Calculated properties

We ran DFT-HSE06 on HfBi2O4Se [P4/mmm, no. 123] and found that its calculated direct gap Eg^dir is 2.12 eV.
When SnRaSe2S [Pnma, no. 62] is calculated with DFT-HSE06, the calculated direct gap Eg^dir is 1.42 eV.